Computed values

With DFT (r2SCAN), we obtain for FeTiTe in F4̄3m a pressure derivative of the band gap of 2.6 meV/GPa, a theoretical dE_g/d ln V of -0.41 eV, a theoretical volume deformation potential of the minimum direct band gap of -2.06 eV and a bulk modulus of 157 GPa.
Calculations on TaCoP₂ in Pnma with DFT (r2SCAN) yield a theoretical bandgap energy of 0.0 eV.
Calculations on p-type transport in YBiO₄ in P2/c with r2SCAN with spin–orbit coupling (remark: The undoped crystal's own electrons and holes change the coefficient by 10 μV/K or more up to 10¹⁸ per cm³ at 900 K, and the second set's often at heavier doping and lower temperature too. Those values hang on the gap, and on giving electrons and holes the same relaxation time. r2SCAN usually makes a gap too narrow. HSE06 gives these bands a gap of 2.20 eV) yield an absolute Seebeck coefficient S(T = 600 K) at doping level N = 1e+18 cm⁻³ of 751 μV K⁻¹, an absolute Seebeck coefficient S(T = 600 K) at doping level N = 1e+19 cm⁻³ of 552 μV K⁻¹, an absolute Seebeck coefficient S(T = 600 K) at doping level N = 1e+20 cm⁻³ of 355 μV K⁻¹ and an absolute Seebeck coefficient S(T = 600 K) at doping level N = 1e+21 cm⁻³ of 169 μV K⁻¹.
With DFT (r2SCAN), we obtain for U₂RuC₂ in I4/mmm a distance between the nearest ruthenium and carbon atoms of 2.17 Å and a distance between the nearest uranium and carbon atoms of 2.33 Å.
Calculations on Cd2Cu2SiGe in P-6m2 with SevenNet-0 (machine-learned potential) (remark: doubtful: it relaxed to a cell whose proportions differ from the given one's by over 8%; without LO-TO splitting) yield a top zone-centre optical mode of 274 1/cm.
Calculations on Mg5S2Se3 in Imm2 with SOGGA yield a formation energy of -1.2 eV/atom.
With DFT (PBEsol), we obtain for zinc-blende cadmium sulphide (remark: doubtful) a directionally averaged lattice thermal conductivity κL at room temperature of 15.94 W/m-K and a direction-averaged lattice contribution to the thermal conductivity at room temperature with every element isotopically pure of 16.83 W/m-K. Experiment gives CdS (P63mc) a thermal conductivity of 15.9 W/(m K) (287 K).
Calculations on ZnFeP₂O₇ in P1̄ with r2SCAN+U yield a single-axis rms displacement u_rms (Zn, 298 K) of 0.088 Å, a single-axis rms displacement u_rms (Fe, 298 K) of 0.087 Å, a single-axis rms displacement u_rms (P, 298 K) of 0.069 Å and a single-axis rms displacement u_rms (O, 298 K) of 0.096 Å.